DFT results

- SiO2(001) (P4_12_12)/orthorhombic InGaN2(010) [wurtzite (10-10)] stack: r2SCAN+rVV10 work of interfacial separation 2.50 J m⁻², closest atomic contact across the interface 1.73 Å, interface dipole (ID) 2.82 eV
- α-B6O(01-12)/rhombohedral MgTiO3(01-12) stack: r2SCAN+rVV10 work of interfacial separation 2.84 J m⁻², closest atomic contact across the interface 1.42 Å, interface dipole (ID) 1.66 eV
- cubic RuAl(110)/monoclinic Ba2TiO4(10-1) stack: r2SCAN+rVV10 (remark: this method failed a lab check: work of separation) work of interfacial separation 1.43 J m⁻²
- scheelite ZrGeO4(001)/corundum-type Cr2O3(10-11) stack: r2SCAN+rVV10 work of interfacial separation 1.81 J m⁻², closest atomic contact across the interface 1.92 Å, interface dipole (ID) -0.01 eV
- body-centered cubic Li(110)/cubic MgAl2O4(110) stack: r2SCAN+rVV10 (remark: this method failed a lab check: work of separation) work of interfacial separation 1.55 J m⁻²
- pyrochlore Bi2Ir2O7(111)/bcc Cr(111) stack: r2SCAN+rVV10 work of interfacial separation 3.66 J m⁻², closest atomic contact across the interface 1.87 Å, contact potential difference 2.02 eV
- Nb(110)/NiGe(210) interface: r2SCAN+rVV10 (remark: this method failed its lab check) work of separation (WoS) 3.43 J m⁻², effective work of adhesion min(W_sep, 2γ_metal) 3.43 J m⁻², wetting angle 67 degrees
- chalcopyrite-type ZnSnSb2(110)/cubic PbSe(110) stack: r2SCAN+rVV10 work of interfacial separation 0.88 J m⁻², closest atomic contact across the interface 2.54 Å